- Na2PbCeSe4 in P2/m, monoclinic: r2SCAN+rVV10 energy above hull 13 meV/atom, cohesive energy 3.97 eV/atom, density 5.48 g/cm³, formation energy with spin-orbit coupling -1.377 eV/atom